DFT results

[r²SCAN+SOC] Nb3Al2 (100) (space group P4/mbm, no. 127), 17.4 Å film: density of states within about 0.2 eV of the Fermi level = 0.579 states/eV per atom
[r²SCAN+rVV10] Ag2SnSbTe4 (space group P2/m, no. 10): elastic constant (C46) = 8.8 GPa